Task: estimate the SevenNet-l3i5 (machine-learned potential) result for Sr2HfZrO6 in Pmma.
Answer: unit-cell volume 283.0 Å³ and number of formula units Z 2

Q: What does PBE give for rock-salt scandium arsenide in Fm3̄m?
A: The unit-cell volume is 164.8 Å³ and the number of atoms in the cell is 8.

Task: estimate the PET-OMAD-S (machine-learned potential) result for Pd₃InSn₂ in P6̄m2.
Answer: conventional cell volume (Z = 1) 119.7 Å³ and volume per atom 19.94 Å³

Task: estimate the r²SCAN result for PtIn₈Bi₂ in P4/mmm.
Answer: cell volume V (11 atoms) 295.2 Å³ and volume per atom 26.84 Å³

Task: estimate the r2SCAN+rVV10 result for CuHgPCl in C2/m.
Answer: volume of the unit cell (160 atoms) 3578 Å³

Task: estimate the r²SCAN result for HoPt₅Si in P4/mmm.
Answer: unit cell volume (Z = 1) 114.2 Å³

Q: What does r2SCAN+rVV10 give for A-type yttrium(III) oxide in P3̄m1?
A: The unit-cell volume is 67.05 Å³ and the number of atoms in the cell is 5.

Task: estimate the SevenNet-l3i5 (machine-learned potential) result for YRu₂B₂ in I4/mmm.
Answer: conventional cell volume 142.4 Å³ and number of atoms in the cell 10

Task: estimate the r²SCAN result for iron monoboride in P6̄m2.
Answer: cell volume V (Z = 1) 16.04 Å³ and volume per atom 8.018 Å³

Task: estimate the r2SCAN+U result for CuScF₆ in Cm.
Answer: conventional cell volume 1130 Å³ and number of atoms in the cell 64

Task: estimate the r2SCAN+U+rVV10 result for γ-chromium oxide hydroxide in Cmc2₁.
Answer: unit cell volume 140.8 Å³ and number of formula units Z 4

Task: estimate the r²SCAN result for HfNb₅B₆ in C2/m.
Answer: unit cell volume (24 atoms) 299.8 Å³ and volume per atom 12.49 Å³